Calculated properties

| Formula | Symmetry | Theory | Magnetic moment [μ_B/atom] |
|---|---|---|---|
| Lu₃O₄F | Cmc2₁, no. 36 | r2SCAN | 0.00 |
| GdYO₃ | P3m1, no. 156 | PBEsol | 1.40 |
| K₄(CO₃)(O₂) | P1̄, no. 2 | PBEsol | 0.00 |
| NaTaN2 | R-3m | r2SCAN | 0.00 |